Computed values

Formula, Space group, Functional, Result, experimental value
tetragonal BeMnBaP2, "P42/mmc, #131", r²SCAN, density 4.44 g/cm³; energy above competing phases 46 meV/atom; cohesive energy 4.08 eV/atom, -
La2Cd3O2Br8, P-3m1, r2SCAN+D4, density 5.17 g/cm³; energy above competing phases 47 meV/atom, -
tetragonal TcLi4O5, "I4/m, #87", HSE, density 3.98 g/cm³, -
monoclinic NbTaLu2O8, "P2, #3", r²SCAN, density 8.80 g/cm³; energy above competing phases 3 meV/atom; cohesive energy 7.29 eV/atom, -
rhombohedral vanadium(III) chloride (VCl3), "R-3, #148", r²SCAN, density 2.62 g/cm³; cohesive energy 3.75 eV/atom, "density 2.87 g/cm³ (X-ray density), cohesive energy 3.76 eV per atom (heats of formation)"
orthorhombic YBF, "Cmcm, #63", r2SCAN+rVV10, density 5.02 g/cm³; energy above competing phases 66 meV/atom; cohesive energy 6.12 eV/atom; states at Fermi level 0.28 per eV per atom, -
trigonal palladium ditelluride (PdTe2), "P-3m1, #164", r²SCAN, density 7.99 g/cm³; energy above competing phases -61 meV/atom; cohesive energy 3.21 eV/atom; states at Fermi level 0.47 per eV per atom, "density 8.3 g/cm³ (Cd(OH)2 (C6) type, single crystal, X-ray density)"
Co6S7, R3m, r²SCAN, density 4.47 g/cm³; energy above competing phases 172 meV/atom; cohesive energy 4.13 eV/atom; states at Fermi level 0.43 per eV per atom, -